{"compound": "Mn6ZnSiN2", "space_group": "P4/mmm", "method": "MACE-MPA-0 (machine-learned potential)", "unit cell volume [Å³]": 107.7, "number of formula units Z": 1}
{"compound": "ZrNbGaC", "space_group": "P-6m2", "method": "PBEsol", "unit cell volume [Å³]": 121.8, "number of atoms in the cell": 8}
{"compound": "Zr2Cu2SiGeAs2", "space_group": "P-4m2", "method": "PBEsol", "unit cell volume (8 atoms) [Å³]": 127.9, "volume per atom [Å³]": 15.99}
{"compound": "MoNi2 intermetallic", "space_group": "Cmcm", "method": "SevenNet-0 (machine-learned potential)", "unit cell volume [Å³]": 148.9, "number of formula units Z": 4, "volume per atom [Å³]": 12.41}
{"compound": "Y2MgRu intermetallic", "space_group": "P4/mmm", "method": "r2SCAN", "unit cell volume [Å³]": 96.88, "number of atoms in the cell": 4, "volume per atom [Å³]": 24.22}
{"compound": "barium germanide (BaGe2)", "space_group": "P6_3mc", "method": "r2SCAN", "unit cell volume (12 atoms) [Å³]": 368.5}
{"compound": "sodium aluminum sulfide (NaAlS2)", "space_group": "P-3m1", "method": "LDA", "unit cell volume [Å³]": 69.00, "number of atoms in the cell": 4}
{"compound": "ZrPtS2Se2", "space_group": "Pm", "method": "r2SCAN+D3(BJ)", "unit cell volume [Å³]": 131.5, "number of formula units Z": 1}
{"compound": "BeZn3Se3S", "space_group": "R3m", "method": "PET-MAD-S 1.6 (machine-learned potential)", "unit cell volume (hexagonal axes) [Å³]": 490.5, "number of formula units Z": 3}
{"compound": "zincblende WN", "method": "PBE", "unit cell volume (8 atoms) [Å³]": 102.3}
{"compound": "Zr2Rh2Au intermetallic", "space_group": "P4/mbm", "method": "PBEsol", "unit cell volume (10 atoms) [Å³]": 175.0}
{"compound": "ordered Hf0.5Zr0.5Se2", "space_group": "P4/mmm", "method": "PET-MAD-S 1.6 (machine-learned potential)", "unit cell volume [Å³]": 141.1, "number of atoms in the cell": 6, "volume per atom [Å³]": 23.52}
{"compound": "barium gold silver germanide (Ba2AuAg3Ge4)", "space_group": "P-4m2", "method": "PET-OMAD-S (machine-learned potential)", "unit cell volume (10 atoms) [Å³]": 222.4}
{"compound": "CoCu2", "space_group": "P2/m", "method": "r2SCAN", "unit cell volume [Å³]": 67.74, "number of formula units Z": 2}
{"compound": "AgCuHgZnBr6", "space_group": "C2", "method": "r2SCAN+rVV10", "unit cell volume [Å³]": 565.6, "number of formula units Z": 2}
{"compound": "K3SH", "space_group": "Pm-3m", "method": "PET-OMat-S (machine-learned potential)", "unit cell volume [Å³]": 132.7, "number of formula units Z": 1}
{"compound": "Mg6ZnIn2 intermetallic", "space_group": "P-62m", "method": "PBEsol", "unit cell volume (Z = 1) [Å³]": 191.6}
{"compound": "alpha-Ge", "method": "r2SCAN", "unit cell volume (8 atoms) [Å³]": 183.2, "volume per atom [Å³]": 22.91}
{"compound": "SiO2", "space_group": "Fd-3m", "method": "PBEsol+U", "unit cell volume (24 atoms) [Å³]": 408.2}
{"compound": "B1 RbF", "method": "PET-OMat-S (machine-learned potential)", "unit cell volume (Z = 4) [Å³]": 189.2}
{"compound": "Mg4La4CdHg3In4", "space_group": "P-43m", "method": "HSE06", "unit cell volume [Å³]": 420.9, "number of atoms in the cell": 16}
{"compound": "Cr3B", "space_group": "Pm-3n", "method": "r2SCAN", "unit cell volume (Z = 2) [Å³]": 77.84}
{"compound": "iron germanide (Fe4Ge)", "space_group": "I4/m", "method": "r2SCAN", "unit cell volume (10 atoms) [Å³]": 121.5, "volume per atom [Å³]": 12.15}
{"compound": "Mg3PN3", "space_group": "P6_3/mmc", "method": "r2SCAN-L", "unit cell volume [Å³]": 180.7, "number of formula units Z": 2, "volume per atom [Å³]": 12.90}